tetragonal Fe2NiAs (I4/mmm, tetragonal) by BLYP (remark: another spin order may be lower) → magnetic moment per formula unit 5.33 μB
trigonal CaLaPuO6 (P-31c, trigonal) by r2SCAN+U → net moment 0.00 μB/formula unit
monoclinic FeCr(PO4)2 (P21/m, monoclinic) by r2SCAN+U → total magnetic moment per formula unit 0.00 μB
monoclinic Cs3Sc2NpS6 (C2/m, monoclinic) by r2SCAN+rVV10 → net moment 0.00 μB/formula unit